First-principles data

hexagonal GaN [P63mc, #186], interstitial Ni (Ni_{i}) diffusion, wurtzite, q=0; DFT-r2SCAN; Em in the (0 0 1) plane: 0.91 eV; upper bound for the barrier height of long-range 3-D migration: 1.88 eV
monoclinic Ga2O3 [C2/m, #12], diffusion of Ga-site Si via Ga vacancies, β-phase, q=-2; DFT-r2SCAN (remark: r2SCAN's barrier changed by +0.40 eV from the smaller supercell to the larger, so it may not be converged in the cell's size); Em in the (1 0 0) plane: 3.12 eV; energy of the highest saddle point for an impurity jump: 3.12 eV; upper bound for the barrier height of long-range 3-D migration: 3.33 eV
ZnSe, H migration by the interstitial mechanism, zinc-blende, charge +1; DFT-r2SCAN (remark: this method missed its lab check); 3D migration barrier: 0.54 eV
La2O3 [P-3m1], Be migration by the vacancy mechanism, hexagonal, on La's site, paired with a vacancy of La, charge -4; DFT-HSE06 (remark: The guest and the vacancy have formal charges of one sign, so they may repel, and be kept together only by the definition); Em in the (0 0 1) plane: 0.81 eV; energy of the highest saddle point for an impurity jump: 0.81 eV
ZnTe, Hf migration by the interstitial mechanism, zinc-blende, charge +2; RPA+ on r2SCAN's orbitals (remark: this method missed its lab check); 3D migration barrier: 0.86 eV
Nb2Te3 [C2/m], Te migration by the interstitial mechanism, path: the easiest; r2SCAN+rVV10 on a learned potential's paths; activation barrier for hopping: 0.17 eV
Si2N2O, interstitial Fe (Fe_{i}) diffusion, orthorhombic, q=0, unpaired electrons: 2; RPA+ on r2SCAN's orbitals (remark: this method missed its lab check); activation energy for migration along [0 0 1]: 0.46 eV
Sc2O3, interstitial H (H_{i}) diffusion, bixbyite, q=-1; CCSD(T) embedded in RPA+ (remark: this method missed its lab check); 3D migration barrier: 1.64 eV
PbZrO3 [Amm2], O migration by the vacancy mechanism, charge: -2, path: the easiest; r2SCAN on a learned potential's paths; activation barrier for hopping: 0.50 eV
AlN, N diffusion via vacancies, wurtzite, q=+3; RPA+ on HSE06's orbitals (remark: not checked against measurements); migration barrier for the second-shortest hop (3.11 Å): 3.05 eV
cubic GaAs [F-43m, #216], interstitial Al (Al_{i}) diffusion, zinc-blende, q=+3; DFT-r2SCAN; 3D migration barrier: 0.92 eV
Al2O3, O diffusion via vacancies, θ-phase, q=+2; DFT-HSE06 (remark: not checked against measurements); migration energy for a nearest-neighbour jump of 2.54 Å: 1.80 eV
CdTe, interstitial Cl (Cl_{i}) diffusion, zinc-blende, q=-1; RPA+ on HSE06's orbitals (remark: this method missed its lab check); 3D migration barrier: 0.84 eV
ordered Hf0.5Zr0.5O2, interstitial Ag (Ag_{i}) diffusion, ordered ferroelectric, q=+2, unpaired electrons: 1; DFT-r2SCAN (remark: this method missed its lab check); activation energy for migration along [1 0 0]: 1.55 eV
ZrSiO4, interstitial H (H_{i}) diffusion, zircon-type, q=+1; RPA+ on HSE06's orbitals (remark: this method missed its lab check); activation energy for migration along [0 0 1]: 0.46 eV
cubic ordered Zr0.25Ti0.75N [Pm-3m, #221], N diffusion via vacancies, path: the easiest; r2SCAN on a learned potential's paths; activation barrier for hopping: 2.68 eV
GaP, interstitial Cl (Cl_{i}) diffusion, zinc-blende, q=-1; RPA+ on r2SCAN's orbitals (remark: not checked against measurements); 3D migration barrier: 0.66 eV
lithiowodginite (LiTa3O8), Li diffusion via vacancies, ion charge: 1, path: the easiest; r2SCAN on a learned potential's paths; activation barrier for hopping: 1.14 eV
hexagonal ZnO [P63mc, #186], interstitial La (La_{i}) diffusion, wurtzite, q=+3; DFT-r2SCAN (remark: In r2SCAN a form with the displaced host atom further from the guest, or the host further rearranged, lies up to 0.5 eV below the lowest compact form); 3D migration barrier: 1.25 eV
SiC, Ga migration by the interstitial mechanism, 4H, charge +1; DFT-r2SCAN (remark: this method missed its lab check); Em in the (0 0 1) plane: 1.76 eV
HfO2, interstitial Ni (Ni_{i}) diffusion, polar orthorhombic, q=+2, unpaired electrons: 2; RPA+ on r2SCAN's orbitals (remark: this method missed its lab check); activation energy for migration along [0 0 1]: 2.27 eV
ZrO2, diffusion of Zr-site Nb via Zr vacancies, monoclinic, q=-3; RPA+ on HSE06's orbitals (remark: this method missed its lab check); activation energy for migration along [0 0 1]: 3.26 eV
tetragonal SnO2 [P42/mnm, #136], interstitial F (F_{i}) diffusion, rutile, q=+1; DFT-HSE06; migration barrier Em in the [1 1 0] direction: 1.96 eV
cubic BN [F-43m, #216], interstitial Br (Br_{i}) diffusion, zinc-blende, q=-1; DFT-r2SCAN; 3D migration barrier: 4.20 eV